| Crystal | Symmetry | Functional | Result |
|---|---|---|---|
| MgSc2Ge2 | P4/mbm | DFT (PBEsol) | volume of the conventional unit cell (10 atoms) 188.6 Å³ |
| Ti3TaAl2C2 | P3m1 | DFT (PBEsol) | volume of the unit cell (8 atoms) 109.7 Å³; volume per atom 13.71 Å³ |
| Pb4STe3 | R-3m | DFT (PBEsol) | conventional cell volume (hexagonal axes) 1503 Å³; number of formula units Z 6 |
| RbCl | P63/mmc | DFT-LDA | unit-cell volume (4 atoms) 128.7 Å³ |
| TaCr2Mn | F-43m | DFT (r2SCAN) | conventional cell volume 203.9 Å³; number of atoms in the cell 16 |
| CsTlTiCl6 | P3m1 | DFT (PBE) | volume of the conventional unit cell 292.8 Å³; number of formula units Z 1 |
| ikunolite (Bi4S3) | - | r²SCAN+rVV10 | unit cell volume (hexagonal axes) 598.3 Å³; number of formula units Z 3 |
| MgAlCH | P4/mmm | DFT (PBE) | conventional cell volume (4 atoms) 40.25 Å³ |
| C10H11Cl2N3Pd | P-1 | r²SCAN+rVV10 | volume of the conventional unit cell 585.4 Å³; number of formula units Z 2 |
| HfTi5N6 | P4/mmm | r²SCAN+SOC | unit cell volume 119.1 Å³; number of atoms in the cell 12 |
| Ca8La8Co7MnNb8O48 | P1 | r²SCAN+U | unit-cell volume (Z = 1) 996.8 Å³ |
| HgTe | F-43m | DFT (r2SCAN) | cell volume 284.1 Å³; number of atoms in the cell 8 |